Computed values

Formula	Space group	Functional	Coefficient of the T-linear term in the electronic heat capacity [mJ/(mol K²)]
MnSi4	I4/mmm	PBEsol+DMFT	15.050